Calculated properties

Formula	Space group	Method	Remark	Result
Ba₇Al₄Ge₉	Fmm2	DFT (r2SCAN)	-	single-crystal elastic constant C11 79.0 GPa; single-crystal elastic constant C12 23.3 GPa; single-crystal elastic constant C13 22.3 GPa; single-crystal elastic constant C22 87.5 GPa; single-crystal elastic constant C23 20.3 GPa; single-crystal elastic constant C33 73.1 GPa
BaAgInP₂	C2/m	r²SCAN+rVV10	elastically unstable	single-crystal elastic constant C44 -3.7 GPa; single-crystal elastic constant C55 19.4 GPa; single-crystal elastic constant C66 17.4 GPa; single-crystal elastic constant C15 2.7 GPa; single-crystal elastic constant C25 2.9 GPa; single-crystal elastic constant C35 -6.5 GPa
Sr₃Pd₂Si₄	C2/m	DFT (r2SCAN)	-	single-crystal elastic constant C11 102 GPa; single-crystal elastic constant C12 47.5 GPa; single-crystal elastic constant C13 50.0 GPa; single-crystal elastic constant C22 137 GPa; single-crystal elastic constant C23 54.1 GPa; single-crystal elastic constant C33 115 GPa
YZrIr	Pnma	DFT (r2SCAN)	-	single-crystal elastic constant C11 158 GPa; single-crystal elastic constant C12 81.2 GPa; single-crystal elastic constant C13 85.7 GPa; single-crystal elastic constant C22 165 GPa; single-crystal elastic constant C23 93.7 GPa; single-crystal elastic constant C33 144 GPa
Heusler Ru₂MnSi	-	DFT (r2SCAN)	-	single-crystal elastic constant C11 431 GPa; single-crystal elastic constant C12 171 GPa; single-crystal elastic constant C44 154 GPa
Tm₂Mo₃Si₄	P2₁/c	DFT (r2SCAN)	-	single-crystal elastic constant C44 105 GPa; single-crystal elastic constant C55 104 GPa; single-crystal elastic constant C66 127 GPa; single-crystal elastic constant C15 1.3 GPa; single-crystal elastic constant C25 -10.5 GPa; single-crystal elastic constant C35 5.4 GPa
TiFeGe	Pnma	DFT (r2SCAN)	-	single-crystal elastic constant C44 88.3 GPa; single-crystal elastic constant C55 83.1 GPa; single-crystal elastic constant C66 141 GPa
Sc2MgMnC	P4/mmm	DFT (r2SCAN)	-	single-crystal elastic constant C11 212 GPa; single-crystal elastic constant C12 23.9 GPa; single-crystal elastic constant C13 38.6 GPa; single-crystal elastic constant C33 188 GPa; single-crystal elastic constant C44 79.3 GPa; single-crystal elastic constant C66 54.1 GPa
BaPt₃AuGa	P6̄m2	DFT (r2SCAN)	-	single-crystal elastic constant C11 169 GPa; single-crystal elastic constant C12 86.6 GPa; single-crystal elastic constant C13 112 GPa; single-crystal elastic constant C33 253 GPa; single-crystal elastic constant C44 33.3 GPa
merwinite (tricalcium magnesium disilicate)	-	DFT (r2SCAN)	-	single-crystal elastic constant C46 6.2 GPa
Y₃Si₅	Fdd2	DFT (r2SCAN)	-	single-crystal elastic constant C44 67.0 GPa; single-crystal elastic constant C55 66.2 GPa; single-crystal elastic constant C66 41.1 GPa
ordered Ba₂.₅Sr₀.₅Bi₂	C2/m	r²SCAN+rVV10	-	single-crystal elastic constant C44 9.2 GPa; single-crystal elastic constant C55 8.3 GPa; single-crystal elastic constant C66 14.9 GPa; single-crystal elastic constant C15 1.6 GPa; single-crystal elastic constant C25 -0.7 GPa; single-crystal elastic constant C35 1.1 GPa